Simulation summary

According to vdW-DF-cx, CdHAsTeO6 (space group P21) has a ρ_calc of 5.24 g/cm³ and an E_hull (compound itself excluded from the hull) of 42 meV per atom.
At the r2SCAN level, Ti2NiPtCu2Al2 (space group P-4m2, no. 115) shows a plasma frequency ωp of 2.70 eV, a vF,rms of 3.03 ×10⁵ m/s, a ρλ of 22.0 ×10⁻¹⁶ Ω m², a smallest principal plasma frequency of 2.68 eV, a maximum plasma frequency of 2.74 eV and a ρλ along the most favorable axis of 21.7 ×10⁻¹⁶ Ω m².
At the Boltzmann equation in r2SCAN level, wolframite-type ScNbO4 shows a coherence fraction κC/(κP + κC) at 300 K from r2SCAN BTE calculations of 6.06 %, a κph anisotropy ratio (max/min, 300 K, r2SCAN-BTE) of 1.84, a smallest eigenvalue of the κL tensor at 300 K (r2SCAN-BTE) of 5.70 W/m·K, a mean relative phonon linewidth at 300 K (BTE, r2SCAN) of 1.87 %, a mean κ_lat at T = 300 K obtained by solving the phonon Boltzmann equation with r2SCAN force constants of 8.31 W/m·K and a mean phonon thermal conductivity κph at 300 K and 20 nm grain size calculated with the r2SCAN functional of 4.2 W/m·K.
At the r2SCAN+U level, inverse trirutile Cr2WO6 (space group P42/mnm, no. 136) (absolute temperature 600 K) shows a Λ_median of heat-carrying phonons of 59 nm, a median group speed of heat-conducting phonon modes of 3.8 km s⁻¹ and a median relaxation time τ of the heat carriers of 12 ps.